{"compound": "Sc5AsTe4", "space_group": "Immm", "method": "r²SCAN+SOC", "volume of the conventional unit cell [Å³]": 490.1, "number of formula units Z": 2, "volume per atom [Å³]": 24.51}
{"compound": "TlMnAs₃S₆", "space_group": "P31c", "method": "r2SCAN meta-GGA", "unit cell volume [Å³]": 543.2, "number of atoms in the cell": 22}
{"compound": "LiAgHgSnS3Te", "space_group": "P1", "method": "HSE06 hybrid DFT", "unit-cell volume (Z = 1) [Å³]": 207.1}
{"compound": "LaPaO4", "space_group": "P4/mmm", "method": "r2SCAN meta-GGA", "volume of the conventional unit cell [Å³]": 84.12, "number of formula units Z": 1}
{"compound": "TaNbPd", "space_group": "P4/nmm", "method": "DFT (PBEsol)", "unit-cell volume [Å³]": 99.36, "number of atoms in the cell": 6}
{"compound": "RhNiAl₂", "space_group": "P4/mmm", "method": "MACE-MPA-0 (machine-learned potential)", "volume of the conventional unit cell [Å³]": 51.21, "number of formula units Z": 1}
{"compound": "Dy₆Ni₂Ga", "space_group": "Immm", "method": "DFT (PBE)", "volume of the unit cell [Å³]": 879.8, "number of atoms in the cell": 36}
{"compound": "LuMoO₄Br", "space_group": "P1̄", "method": "HSE06 hybrid DFT", "cell volume (14 atoms) [Å³]": 243.1}
{"compound": "Ca₂Pd₆Si", "space_group": "R3̄m", "method": "r2SCAN meta-GGA", "unit cell volume (hexagonal axes) [Å³]": 471.4, "number of atoms in the cell": 27}
{"compound": "LiCN", "space_group": "Pnma", "method": "HSE06 hybrid DFT", "cell volume V (Z = 4) [Å³]": 215.2}
{"compound": "cubic strontium difluoride", "space_group": "Fm3̄m", "method": "DFT (PBEsol)", "cell volume V (12 atoms) [Å³]": 191.9}
{"compound": "AgAu(CN)₂", "space_group": "Immm", "method": "r2SCAN meta-GGA", "volume of the unit cell (12 atoms) [Å³]": 205.3, "volume per atom [Å³]": 17.11}
{"compound": "LaCe₂I₂Br₅", "space_group": "I4/mmm", "method": "r²SCAN+U", "unit cell volume [Å³]": 1346, "number of formula units Z": 4, "volume per atom [Å³]": 33.64}
{"compound": "Co4Sb4Te3S", "space_group": "P1", "method": "r2SCAN meta-GGA", "unit cell volume [Å³]": 239.9, "number of formula units Z": 1}
{"compound": "BaSrTi₂O₆ (BST 50/50)", "space_group": "P4mm", "method": "rigid-ion Morse (force field)", "remark": "doubtful", "unit cell volume (10 atoms) [Å³]": 124.5}
{"compound": "Li₂BaBe₄O₆", "space_group": "P4/ncc", "method": "r2SCAN meta-GGA", "conventional cell volume [Å³]": 468.0, "number of formula units Z": 4}
{"compound": "RbBrF₂", "space_group": "R3̄m", "method": "SevenNet-l3i5 (machine-learned potential)", "remark": "doubtful: it relaxed to a cell whose proportions differ from the given one's by over 8%", "unit cell volume (hexagonal axes) [Å³]": 329.0, "number of formula units Z": 3}
{"compound": "Rh2CoNiAl4", "space_group": "R-3m", "method": "PET-OMat-S (machine-learned potential)", "unit cell volume (hexagonal axes, 24 atoms) [Å³]": 306.7}
{"compound": "Mo3Rh2Co", "space_group": "P-6m2", "method": "HSE06 hybrid DFT", "remark": "doubtful", "unit cell volume [Å³]": 84.89, "number of atoms in the cell": 6, "volume per atom [Å³]": 14.15}
{"compound": "WMoGeSi₃", "space_group": "Cmcm", "method": "r2SCAN meta-GGA", "cell volume V [Å³]": 331.1, "number of formula units Z": 4}
{"compound": "RbNa2TeH", "space_group": "P4/mmm", "method": "DFT (PBEsol)", "conventional cell volume [Å³]": 130.8, "number of atoms in the cell": 5, "volume per atom [Å³]": 26.16}
{"compound": "V₅Mg", "space_group": "Cmmm", "method": "r2SCAN meta-GGA", "conventional cell volume [Å³]": 171.0, "number of atoms in the cell": 12, "volume per atom [Å³]": 14.25}
{"compound": "GaAlAs₂", "space_group": "P3m1", "method": "PBE+D3(BJ)", "volume of the unit cell [Å³]": 92.68, "number of atoms in the cell": 4, "volume per atom [Å³]": 23.17}
{"compound": "Na4MgMn3F12", "space_group": "Cmmm", "method": "PBE+U", "volume of the unit cell [Å³]": 570.4, "number of atoms in the cell": 40}
{"compound": "CaGe(BO₃)₂", "space_group": "R3̄", "method": "r2SCAN meta-GGA", "conventional cell volume (hexagonal axes, 30 atoms) [Å³]": 300.0, "volume per atom [Å³]": 10.00}
{"compound": "TaOs4Ir3", "space_group": "P-6m2", "method": "r2SCAN meta-GGA", "unit cell volume (Z = 1) [Å³]": 115.7}
{"compound": "MgYAuAg", "space_group": "F4̄3m", "method": "PET-OMAD-S (machine-learned potential)", "unit cell volume [Å³]": 321.8, "number of formula units Z": 4}
{"compound": "RbKH₂In₂B₂P₄O₁₈", "space_group": "P1", "method": "DFT (PBE)", "cell volume [Å³]": 384.3, "number of formula units Z": 1, "volume per atom [Å³]": 12.81}
{"compound": "AgTaS₃", "space_group": "Cmcm", "method": "PET-OMat-S (machine-learned potential)", "conventional cell volume [Å³]": 377.1, "number of atoms in the cell": 20, "volume per atom [Å³]": 18.85}
{"compound": "TaNiSi", "space_group": "F-43m", "method": "WC", "unit cell volume (12 atoms) [Å³]": 177.8}
{"compound": "Li2TeSeO6F2", "space_group": "Cm", "method": "r²SCAN+D3(BJ)", "unit-cell volume [Å³]": 332.5, "number of atoms in the cell": 24}
{"compound": "PbAu₂S₂", "space_group": "C2/c", "method": "optB86b-vdW", "unit-cell volume [Å³]": 485.2, "number of atoms in the cell": 20}